First-principles data

cubic WNiSrBaO₆ (No. 216) by HSE06 (on a learned potential's structures, which DFT didn't relax again where its forces were small, with any size correction from that potential's own relaxations, and in HSE06's lattice) (remark: here with no correction for the supercell's size) => E_m (Cu_i, lowest-barrier path, HSE06) 0.79 eV
monoclinic MoTaCa₂O₆ (No. 11) by a search for hops corrected in HSE06 (with a learned potential, which alone relaxed some or all structures) => E_m (Cu_i, lowest-barrier path, HSE06) 0.699 eV
rhombohedral Nb₆Si₂O₁₁ (No. 166) by a search for hops corrected in HSE06 (with a learned potential, which alone relaxed some or all structures) => E_m (Cu_i, lowest-barrier path, HSE06) 0.74 eV